* SrTiSi2O7 (Cmcm): DFT-r2SCAN heat capacity at 50 K and constant volume 30 J/(mol K), heat capacity at 100 K and constant volume 78 J/(mol K), heat capacity at 200 K and constant volume 145 J/(mol K), heat capacity at 298 K and constant volume 185 J/(mol K), heat capacity at 600 K and constant volume 240 J/(mol K), heat capacity at 1000 K and constant volume 261 J/(mol K)
* Ba3SrNi2As2O12 (P-4m2): PBEsol+DMFT Sommerfeld coefficient γ 20.62 mJ/(mol K²)
* hexagonal CaAgP (P63/mmc, #194): PET-OMAD-S (machine-learned potential) entropy at 298.15 K 105.45 J/(mol K)
* orthorhombic Nb5WMo6 (Immm, #71): DFT-r2SCAN energy above the convex hull 3 meV/atom, cohesive energy of the solid 6.28 eV atom⁻¹, density of states at the Fermi energy 0.53 per eV per atom, unrenormalized Sommerfeld coefficient γ0 14.9 mJ/(mol K²), ρ 10.26 g/cm3, SOC-corrected formation energy -0.122 eV atom⁻¹
* tetragonal NiPd3Zn12 (P4/mmm, #123): DFT-r2SCAN energy above the convex hull 28 meV/atom, cohesive energy of the solid 2.47 eV atom⁻¹, density of states at the Fermi energy 0.29 per eV per atom, unrenormalized Sommerfeld coefficient γ0 11.0 mJ/(mol K²), ρ 8.91 g/cm3
* melt-quenched amorphous In37.1Zn3.7O59.3: r2SCAN+rVV10 (remark: a learned potential made the glass) S_vib(300 K) 2.71 k_B per atom, vibrational zero-point energy 59.3 meV/atom
* trigonal TiMoSi2C4 (P3m1, #156), 4 GPa: PBEsol+DMFT Sommerfeld coefficient γ 3.672 mJ/(mol K²)
* trigonal AgZnRhF6 (P-31c, #163): DFT-r2SCAN phonon entropy at 50 K 29.7 J/(mol K), phonon entropy at 100 K 80.1 J/(mol K), phonon entropy at 200 K 171.9 J/(mol K), phonon entropy at 298 K 243.9 J/(mol K), phonon entropy at 600 K 387.0 J/(mol K), phonon entropy at 1000 K 498.6 J/(mol K)
* L12 Mn3Ir (Pm-3m, #221): DFT-r2SCAN phonon entropy at 50 K 8.4 J/(mol K), phonon entropy at 100 K 36.0 J/(mol K), phonon entropy at 200 K 87.2 J/(mol K), phonon entropy at 298 K 123.2 J/(mol K), phonon entropy at 600 K 190.4 J/(mol K), phonon entropy at 1000 K 240.8 J/(mol K)
* Zr2GeC MAX phase: DFT-r2SCAN energy above the convex hull 43 meV/atom, cohesive energy of the solid 6.62 eV atom⁻¹, density of states at the Fermi energy 0.39 per eV per atom, unrenormalized Sommerfeld coefficient γ0 3.68 mJ/(mol K²), ρ 6.70 g/cm3
* tetragonal NbPt9Cu2 (P4/mmm, #123): DFT-r2SCAN energy above the convex hull 23 meV/atom, cohesive energy of the solid 5.79 eV atom⁻¹, density of states at the Fermi energy 1.07 per eV per atom, unrenormalized Sommerfeld coefficient γ0 30.4 mJ/(mol K²), ρ 18.43 g/cm3, SOC-corrected formation energy -0.326 eV atom⁻¹
* tetragonal ordered Mg0.25Hg0.75Te (I-42m, #121): DFT-r2SCAN lowest optical-branch frequency at the BZ center (negative for an imaginary mode) 19.92 cm⁻¹, coefficient of linear expansion at room temperature averaged over the three principal axes 5.040 10⁻⁶/K, heat-capacity-weighted average of the mode Grüneisen parameters at room temperature 0.516, Cp at room temperature 48.64 J/(mol K), entropy at 298.15 K 100.68 J/(mol K)
* monoclinic Sc2Ti3Si4 (P21/c, #14): DFT-r2SCAN energy above the convex hull 0.0 meV/atom, cohesive energy of the solid 5.40 eV atom⁻¹, density of states at the Fermi energy 0.70 per eV per atom, unrenormalized Sommerfeld coefficient γ0 14.85 mJ/(mol K²), ρ 3.88 g/cm3
* tetragonal Mg5CuAu4 (P4/mmm, #123): DFT-r2SCAN energy above the convex hull 25 meV/atom, cohesive energy of the solid 3.11 eV atom⁻¹, density of states at the Fermi energy 0.28 per eV per atom, unrenormalized Sommerfeld coefficient γ0 6.6 mJ/(mol K²), ρ 9.47 g/cm3, SOC-corrected formation energy -0.504 eV atom⁻¹
* orthorhombic Ag3Co5 (Pmm2, #25): PBEsol+DMFT Sommerfeld coefficient γ 253.84 mJ/(mol K²)
* rhombohedral LiAmS2 (R-3m, #166): DFT-r2SCAN energy above the convex hull 13 meV/atom, cohesive energy of the solid 4.25 eV atom⁻¹, density of states at the Fermi energy 0.58 per eV per atom, unrenormalized Sommerfeld coefficient γ0 5.48 mJ/(mol K²), ρ 6.12 g/cm3, SOC-corrected formation energy -1.855 eV atom⁻¹
* orthorhombic YbAuAl (Pnma, #62): DFT-r2SCAN energy above the convex hull 0.0 meV/atom, cohesive energy of the solid 3.83 eV atom⁻¹, density of states at the Fermi energy 0.76 per eV per atom, unrenormalized Sommerfeld coefficient γ0 5.34 mJ/(mol K²), ρ 10.66 g/cm3, SOC-corrected formation energy -0.864 eV atom⁻¹
* Ca2FePtO6 (P21/c): DFT-r2SCAN energy above the convex hull 47 meV/atom, cohesive energy of the solid 5.14 eV atom⁻¹, density of states at the Fermi energy 0.41 per eV per atom, unrenormalized Sommerfeld coefficient γ0 9.6 mJ/(mol K²), ρ 6.34 g/cm3, SOC-corrected formation energy -2.001 eV atom⁻¹
* monoclinic Ca3Au4Si2 (C2/m, #12): DFT-r2SCAN energy above the convex hull 37 meV/atom, cohesive energy of the solid 3.98 eV atom⁻¹, density of states at the Fermi energy 0.41 per eV per atom, unrenormalized Sommerfeld coefficient γ0 8.73 mJ/(mol K²), ρ 8.02 g/cm3, SOC-corrected formation energy -0.743 eV atom⁻¹
* tetragonal Sc4TiN5 (I4/mmm, #139): a learned potential, harmonic, on a structure that the potential relaxed and DFT didn't upper-to-lower edge frequency ratio of the lowest phonon band gap (machine-learning potential, 1 if no gap) 1, zero-point vibrational energy (ZPVE) from a machine-learning interatomic potential 74.2 meV/atom, S_vib (298 K, MLIP) 143 J/(mol K)
* Ti5In4Al (P4/mmm): PBEsol+DMFT at 600 K with a fixed double counting DMFT magnetic-ion character of the band-edge states (lesser of the two edge values, 0 if there is no gap or a broad band defines it) 0.00 %, electronic heat capacity coefficient by DMFT 35.4 mJ/(mol K²)
* hexagonal Nb2Co3Ir (P63/mmc, #194): DFT-r2SCAN energy above the convex hull 55 meV/atom, cohesive energy of the solid 5.90 eV atom⁻¹, density of states at the Fermi energy 1.20 per eV per atom, unrenormalized Sommerfeld coefficient γ0 16.98 mJ/(mol K²), ρ 11.26 g/cm3, SOC-corrected formation energy -0.211 eV atom⁻¹
* full-Heusler MgPd2Sb: DFT-r2SCAN lowest optical-branch frequency at the BZ center (negative for an imaginary mode) 82.30 cm⁻¹, coefficient of linear expansion at room temperature averaged over the three principal axes 22.76 10⁻⁶/K, heat-capacity-weighted average of the mode Grüneisen parameters at room temperature 3.450, Cp at room temperature 103.92 J/(mol K), entropy at 298.15 K 175.12 J/(mol K)
* zircon-type thulium vanadate (TmVO4): DFT-r2SCAN heat capacity at 50 K and constant volume 18.0 J/(mol K), heat capacity at 100 K and constant volume 51.0 J/(mol K), heat capacity at 200 K and constant volume 90.6 J/(mol K), heat capacity at 298 K and constant volume 110.4 J/(mol K), heat capacity at 600 K and constant volume 135.6 J/(mol K), heat capacity at 1000 K and constant volume 144.0 J/(mol K)